Calculated properties

At the DFT (LDA) level, RbSc2Cl7 in Cmmm shows a cell volume V (20 atoms) of 489.9 Å³ and a volume per atom of 24.49 Å³.
At the MACE-MPA-0+D3(BJ) (machine-learned potential) level, Zr3SiO8 in Amm2 shows a unit cell volume (Z = 2) of 264.2 Å³ and a volume per atom of 11.01 Å³.
At the DFT-r2SCAN level, Ag4ICl5 in C2/m shows a cell volume of 475.8 Å³ and a number of formula units Z of 2.
At the DFT-r2SCAN level, Cs3CoO4 in I-42m shows a unit-cell volume of 373.4 Å³ and a number of atoms in the cell of 16.
According to SevenNet-l3i5 (machine-learned potential), FeCoPt3Ni3 in P-4m2 has a unit-cell volume (8 atoms) of 101.5 Å³.
At the DFT-PBEsol level, orthorhombic dinickel silicide shows a unit cell volume (12 atoms) of 127.4 Å³ and a volume per atom of 10.62 Å³.
According to SCAN, InAlPSb in P3m1 has a unit-cell volume (4 atoms) of 108.5 Å³.
According to DFT-PBE, SrTiO3 in P4mm has a cell volume V (5 atoms) of 61.62 Å³.
According to revPBE, Ba2ZnTeO6 in Fm-3m has a unit cell volume of 572.7 Å³ and a number of formula units Z of 4.
At the SevenNet-0 (machine-learned potential) level, InAlTe3 in P63/mmc shows a volume of the conventional unit cell (10 atoms) of 324.2 Å³.
At the DFT-r2SCAN level, Ca6Al2Sn in Immm shows a volume of the unit cell (36 atoms) of 1151 Å³ and a volume per atom of 31.97 Å³.
According to HSE03, Pt5Al3 in Pbam has a cell volume V of 231.8 Å³ and a number of formula units Z of 2.
At the r2SCAN+rVV10 level, CaTi2S4 in P2/m shows a conventional cell volume of 139.7 Å³, a number of formula units Z of 1 and a volume per atom of 19.95 Å³.
At the MS-B86bl level, La5Ag in P4/mmm shows a volume of the unit cell of 199.8 Å³, a number of formula units Z of 1 and a volume per atom of 33.31 Å³.
At the DFT-r2SCAN level, HfCuAg2 in P4/nmm shows a unit cell volume (Z = 8) of 545.0 Å³.
At the DFT-r2SCAN level, Ba3MoN4 in Pbca shows a cell volume (Z = 8) of 1377 Å³ and a volume per atom of 21.52 Å³.